| Compound | Space group | Functional | Remark | Result | experiment |
|---|---|---|---|---|---|
| monoclinic C11H20N2O | P21, no. 4 | r²SCAN+rVV10 | - | energy above the convex hull 94 meV per atom; E_coh per atom 4.44 eV per atom; D_calc 1.27 g/cm^3 | - |
| antifluorite Li2S | - | r2SCAN meta-GGA | - | energy above the convex hull 0.0 meV per atom; E_coh per atom 3.55 eV per atom; D_calc 1.66 g/cm^3 | cohesive energy = 247.9 kcal/mol, density = 1.66 g/cm³ |
| SrLa4Al4TiO15 | Cmmm | r2SCAN meta-GGA | - | energy above the convex hull 9 meV per atom; E_coh per atom 6.74 eV per atom; D_calc 6.23 g/cm^3 | - |
| cubic HoKRb2F6 | - | r2SCAN meta-GGA | 4f levels left out | energy above the convex hull 29 meV per atom; D_calc 4.05 g/cm^3 | - |